Calculated properties

ScGe3 (space group Cmcm, No. 63), Ga at infinite dilution
functional: DFT (r2SCAN)
E_sol(Ga): -0.05 eV
solution energy of Ga at the solubility limit: 0.04 eV
misfit volume of Ga: 0.9 Å^3
enthalpy of solution at saturation relative to that from the pure element: 0.09 eV